Calculated properties

We ran r2SCAN on Pb2Al2O5 in Ima2 and found that its volume of the unit cell is 457.2 Å³ and its number of atoms in the cell is 36.

We ran r2SCAN on Na1 Pa1 Pt1 S3 in Cmcm and found that its volume of the unit cell (24 atoms) is 517.2 Å³ and its volume per atom is 21.55 Å³.